{"formula": "Tl₃SeCl", "sg": "C2/m, No. 12", "xc": "r²SCAN+rVV10", "volume of the conventional unit cell (Z = 4) [Å³]": 626.6, "volume per atom [Å³]": 31.33}
{"formula": "WReTe₄", "sg": "P6̄m2, No. 187", "xc": "optB88-vdW", "unit-cell volume [Å³]": 165.8, "number of atoms in the cell": 6, "volume per atom [Å³]": 27.64}
{"formula": "Li₂MnS₂O₈", "sg": "P2₁/c, No. 14", "xc": "PBE+U", "cell volume V [Å³]": 328.4, "number of formula units Z": 2}
{"formula": "Nb₂RhPd", "sg": "P4/mmm, No. 123", "xc": "r²SCAN", "conventional cell volume [Å³]": 63.48, "number of atoms in the cell": 4}
{"formula": "SrPtPb", "sg": "P63/mmc", "xc": "PBEsol", "remark": "doubtful: it relaxed to a cell whose proportions differ from the given one's by over 8%", "unit cell volume [Å³]": 150.9, "number of formula units Z": 2}
{"formula": "Ga₅As₃Te₃", "sg": "Pmm2, No. 25", "xc": "r²SCAN+rVV10", "unit cell volume (11 atoms) [Å³]": 287.4}
{"formula": "ScCuSn", "sg": "F-43m", "xc": "r²SCAN", "cell volume V [Å³]": 237.8, "number of atoms in the cell": 12}
{"formula": "Li₄TmCuO₄", "sg": "C2/m, No. 12", "xc": "r²SCAN", "volume of the unit cell (Z = 2) [Å³]": 196.0}
{"formula": "Li₄H₃Cl", "sg": "Pm3̄m, No. 221", "xc": "PBE", "cell volume V (Z = 1) [Å³]": 92.36}
{"formula": "MgZnSe₂", "sg": "P6₃mc, No. 186", "xc": "LDA", "cell volume [Å³]": 192.2, "number of formula units Z": 2}
{"formula": "YIrAl2", "sg": "Cmcm", "xc": "HSE12s", "unit cell volume [Å³]": 303.2, "number of formula units Z": 4}
{"formula": "Y₆ScInN₈", "sg": "C2/m, No. 12", "xc": "PET-OMat-S (machine-learned potential)", "conventional cell volume [Å³]": 451.6, "number of formula units Z": 2, "volume per atom [Å³]": 14.11}